First-principles data

Task: estimate the r²SCAN result for InAgY2 (Fm-3m).
Answer: wavelength of the dip in R(λ) 400 nm and reflectance at the local minimum of the reflection spectrum 41 %

Task: estimate the r2SCAN+rVV10 result for CuPdSrBa (R3m).
Answer: wavelength of the dip in R(λ) 480 nm and reflectance at the local minimum of the reflection spectrum 36 %

Task: estimate the r²SCAN result for CuY2Ge (Amm2).
Answer: wavelength of the dip in R(λ) 740 nm and reflectance at the local minimum of the reflection spectrum 43 %

Task: estimate the r²SCAN result for CuPd3Ca2As4 (P-4m2).
Answer: wavelength of the dip in R(λ) 480 nm and reflectance at the local minimum of the reflection spectrum 24 %

Q: What does r2SCAN+rVV10 give for BiY6P2Se3 (C2/m)?
A: The wavelength of the dip in R(λ) is 670 nm and the reflectance at the local minimum of the reflection spectrum is 18 %.

Task: estimate the r²SCAN result for W2Mo3Si3 (Ibam).
Answer: wavelength of the dip in R(λ) 520 nm and reflectance at the local minimum of the reflection spectrum 51 %

Task: estimate the r²SCAN result for ZrAu2Al2 (P4/nmm).
Answer: wavelength of the dip in R(λ) 460 nm and reflectance at the local minimum of the reflection spectrum 46 %

Q: What does r²SCAN give for InRu4Sc5 (P4/mmm)?
A: The wavelength of the dip in R(λ) is 470 nm and the reflectance at the local minimum of the reflection spectrum is 41 %.

Q: What does r²SCAN give for AuV3N (Pm-3m)?
A: The wavelength of the dip in R(λ) is 450 nm and the reflectance at the local minimum of the reflection spectrum is 48 %.

Task: estimate the r²SCAN result for Ca3GaSi3 (Imm2).
Answer: wavelength of the dip in R(λ) 670 nm and reflectance at the local minimum of the reflection spectrum 29 %

Task: estimate the r²SCAN result for ScCoGa5 (P4/mmm).
Answer: wavelength of the dip in R(λ) 620 nm and reflectance at the local minimum of the reflection spectrum 51 %

Task: estimate the r²SCAN result for Ni4CaP3 (P4/mmm).
Answer: wavelength of the dip in R(λ) 610 nm and reflectance at the local minimum of the reflection spectrum 39 %

Q: What does r²SCAN give for TiMgY2N (P4/mmm)?
A: The wavelength of the dip in R(λ) is 600 nm and the reflectance at the local minimum of the reflection spectrum is 45 %.

Task: estimate the r²SCAN result for ScRu5Ga4 (P4/mmm).
Answer: wavelength of the dip in R(λ) 620 nm and reflectance at the local minimum of the reflection spectrum 33 %

Task: estimate the r²SCAN result for In3AgY3Ge2 (P-62m).
Answer: wavelength of the dip in R(λ) 650 nm and reflectance at the local minimum of the reflection spectrum 52 %

Q: What does r²SCAN give for AlBa2Ge3 (Pmm2)?
A: The wavelength of the dip in R(λ) is 700 nm and the reflectance at the local minimum of the reflection spectrum is 31 %.

Q: What does r²SCAN give for AlAu3Ca2Ge4 (P-4m2)?
A: The wavelength of the dip in R(λ) is 510 nm and the reflectance at the local minimum of the reflection spectrum is 46 %.

Q: What does r²SCAN give for NpC (R-3m)?
A: The wavelength of the dip in R(λ) is 410 nm and the reflectance at the local minimum of the reflection spectrum is 32 %.

Q: What does r²SCAN give for CaY3S4 (Pmmm)?
A: The wavelength of the dip in R(λ) is 400 nm and the reflectance at the local minimum of the reflection spectrum is 4 %.

Task: estimate the r2SCAN+rVV10 result for ScLa4Te5 (R-3m).
Answer: wavelength of the dip in R(λ) 480 nm and reflectance at the local minimum of the reflection spectrum 12 %

Q: What does r²SCAN give for ScPdAs (P-62m)?
A: The wavelength of the dip in R(λ) is 410 nm and the reflectance at the local minimum of the reflection spectrum is 41 %.

Q: What does r²SCAN give for Al5Ga3La2 (Ibam)?
A: The wavelength of the dip in R(λ) is 510 nm and the reflectance at the local minimum of the reflection spectrum is 58 %.

Q: What does r²SCAN give for InCuRu2Sc4 (R-3m)?
A: The wavelength of the dip in R(λ) is 670 nm and the reflectance at the local minimum of the reflection spectrum is 40 %.

Q: What does r²SCAN give for ScMgHfAg (P4mm)?
A: The wavelength of the dip in R(λ) is 540 nm and the reflectance at the local minimum of the reflection spectrum is 55 %.

Task: estimate the r²SCAN result for Ni3Mg2Si2 (Pmma).
Answer: wavelength of the dip in R(λ) 400 nm and reflectance at the local minimum of the reflection spectrum 40 %

Task: estimate the r²SCAN result for AlPdLaSi2 (I-4m2).
Answer: wavelength of the dip in R(λ) 570 nm and reflectance at the local minimum of the reflection spectrum 45 %

Task: estimate the r²SCAN result for BiRhTiO6 (P312).
Answer: wavelength of the dip in R(λ) 720 nm and reflectance at the local minimum of the reflection spectrum 5 %

Q: What does r²SCAN give for Mn (I-43m)?
A: The wavelength of the dip in R(λ) is 420 nm and the reflectance at the local minimum of the reflection spectrum is 44 %.

Task: estimate the r²SCAN result for IrRh3Ba2Ge4 (P-4m2).
Answer: wavelength of the dip in R(λ) 430 nm and reflectance at the local minimum of the reflection spectrum 41 %

Task: estimate the r2SCAN+rVV10 result for PdAu2Sb6 (P-31m).
Answer: wavelength of the dip in R(λ) 720 nm and reflectance at the local minimum of the reflection spectrum 66 %

Q: What does r²SCAN give for Zn3RhY (P2_1/m)?
A: The wavelength of the dip in R(λ) is 400 nm and the reflectance at the local minimum of the reflection spectrum is 50 %.

Q: What does r²SCAN give for Y3Mg3Rh2Ir (P-62m)?
A: The wavelength of the dip in R(λ) is 400 nm and the reflectance at the local minimum of the reflection spectrum is 54 %.